DFT results

When CuSc$_{5}$S$_{8}$ in F$\bar{4}$3m is calculated with r2SCAN (remark: signs depend on the cell's orientation), the Pockels coefficient r$_{41}$ is -2.50 pm/V. When lithium aluminum bromide in P-42c is calculated with HSE06, the calculated band gap is 5.62 eV.